Task: estimate the phonons alone in PBEsol, at 300 K result for MoNb3 [Fm-3m].
Answer: electron MFP at room temperature 5.7 nm

Q: What does the Boltzmann equation for a metal (on r²SCAN's electron-phonon coupling, with PBEsol's spin-orbit correction) give for Ti2HfP [Cmcm]?
A: The electron MFP at room temperature is 4.7 nm, the phonon contribution to the electrical resistivity at room temperature is 42.91 μΩ·cm, the r2SCAN resistivity of a square wire of width 8 nm at room temperature, including any spin-orbit correction is 39.4 μΩ·cm, the Drude relaxation time at room temperature (r2SCAN, with any spin-orbit correction) is 14.9 fs, the resistivity along the most resistive direction divided by that along the least resistive (r²SCAN, any spin-orbit correction included) is 2.49 and the r2SCAN electron-phonon resistivity at room temperature in the lowest-resistivity direction, including any SOC correction is 26.33 μΩ·cm.